{"formula": "rhombohedral AlCr3O6", "sg": "R3", "xc": "DFT-r2SCAN", "highest magnetic moment on any atom [μ_B]": 2.42, "net magnetization [T]": 0.37, "magnetic energy difference ΔE = E_other − EFM (lowest-energy other order) [meV per magnetic atom]": -64.3}
{"formula": "rhombohedral Na2ReCl6", "sg": "R-3", "xc": "r2SCAN+rVV10", "energy above the hull (EAH) [meV/atom]": 12, "cohesion energy [eV atom⁻¹]": 3.50, "ρ [g/cm3]": 3.42, "SOC-corrected formation energy [eV atom⁻¹]": -1.479}